{"formula": "LaP5O14", "sg": "P1", "xc": "r²SCAN", "calculated VBM–CBM gap [eV]": 5.88}
{"formula": "AlGe2LaPt", "sg": "I4mm, no. 107", "xc": "r²SCAN", "Re(ε) at 633 nm": -3.0, "imaginary dielectric function ε_2(633 nm)": 23}
{"formula": "Br7Cd2Rb3", "sg": "I4/mmm, no. 139", "xc": "HSE06", "calculated VBM–CBM gap [eV]": 2.75}
{"formula": "AgAl6CoCu2", "sg": "P3m1, no. 156", "xc": "LDA", "density of states within about 0.2 eV of the Fermi energy [states/eV per atom]": 0.190}
{"formula": "BaIrLa2O8", "sg": "P2/m, no. 10", "xc": "r²SCAN", "per-axis rms displacement of Ba atoms from equilibrium at 298 K [angstrom]": 0.091, "per-axis rms displacement of La atoms from equilibrium at 298 K [angstrom]": 0.075, "per-axis rms displacement of Ir atoms from equilibrium at 298 K [angstrom]": 0.064, "per-axis rms displacement of O atoms from equilibrium at 298 K [angstrom]": 0.089}
{"formula": "In(NH3)(NH2)F2", "sg": "P21/c", "xc": "HSE06", "high-frequency dielectric constant ε_∞": 2.53, "refr. index": 1.59, "Δn": 0.046, "normal-incidence reflectivity from ε_∞": 0.052, "electronic polarizability volume [Å³ per formula unit]": 7.07}
{"formula": "TiNb2Mo", "sg": "Fm-3m", "xc": "r²SCAN", "calculated VBM–CBM gap [eV]": 0.00}
{"formula": "Cl6FeRbRu", "sg": "C2, no. 5", "xc": "r2SCAN+U+rVV10", "magnetic polarization J [T]": 0.23}